Task: estimate the r2SCAN result for Li<sub>8</sub>O<sub>6</sub>Pu in R-3, No. 148.
Answer: Pu-site μ<sub>spin</sub> magnitude (incl. SOC) 3.40 Bohr magnetons and total spin magnetic moment with spin-orbit coupling 3.85 μB per formula unit

Task: estimate the r2SCAN result for NpSi(001) surface in Cmcm, No. 63 (6.8 Å slab).
Answer: average nearest-neighbor distance 2.354 Å, slab thickness between the outermost nuclei 5.555 Å and shortest nearest-neighbor distance 2.290 Å

Q: What does r2SCAN+rVV10 shifted to the HSE06 gap give for ZnInGaTe3S in P1?
A: The n(589 nm) at 56° from the b axis is 3.15, the n(589 nm) at 36° from the a axis is 3.24 and the 589 nm refractive index for polarization 49° off the c-axis is 3.47.

Task: estimate the Stillinger-Weber (force field) result for Cd3Zn4Se7 in R3.
Answer: average volume per atom 24.8 Å³/atom